Computed values

GGA-PBEsol gives Mg3Zn2Se2Te3 (Imm2) a unit cell volume of 568.6 Å³ and a number of formula units Z of 2. r2SCANh+SOC gives Cd4BeTe5 (R3m) a unit-cell volume (hexagonal axes, 30 atoms) of 976.2 Å³ and a volume per atom of 32.54 Å³. B1WC predicts that KAuI2 (C2/m) has a volume of the conventional unit cell (8 atoms) of 332.3 Å³. r2SCAN+rVV10 predicts that BaBi2S4 (R-3m) has a cell volume (hexagonal axes, Z = 3) of 583.3 Å³. HSE gives Zn3Se2Te (P3m1) a cell volume of 300.5 Å³ and a number of formula units Z of 2. MACE-MPA-0 (machine-learned potential) gives Ti5WCu4 (P4/mmm) a cell volume (Z = 1) of 149.0 Å³. HSE03 gives ScInS2 (P6_3/mmc) a volume of the conventional unit cell (8 atoms) of 180.9 Å³. r2SCAN+rVV10 predicts that C15 LaRh2 (Fd-3m) has a volume of the unit cell of 442.0 Å³ and a number of formula units Z of 8. r²SCAN predicts that Sc3VO6 (R3) has a volume of the conventional unit cell (hexagonal axes, 30 atoms) of 337.1 Å³. r²SCAN gives Y3Zn4Si4 (Immm) a unit-cell volume (22 atoms) of 402.8 Å³. GGA-PBEsol gives VGe2 (I4/mmm) a unit-cell volume of 85.70 Å³, a number of formula units Z of 2 and a volume per atom of 14.28 Å³. LDA+SOC gives Pt (P63/mmc) a unit cell volume of 59.27 Å³, a number of atoms in the cell of 4 and a volume per atom of 14.82 Å³. r2SCAN+D4 predicts that rock-salt NiO has a volume of the conventional unit cell (Z = 4) of 71.60 Å³ and a volume per atom of 8.950 Å³. GGA-PBEsol gives Ag2CoSn (Pm) a conventional cell volume of 131.1 Å³ and a number of formula units Z of 2. GGA-PBE gives Re2AgZn (P4/mmm) a unit cell volume (Z = 1) of 61.31 Å³. PET-OMAD-S (machine-learned potential) gives NbVN2 (P-6m2) a unit cell volume of 38.31 Å³, a number of atoms in the cell of 4 and a volume per atom of 9.578 Å³.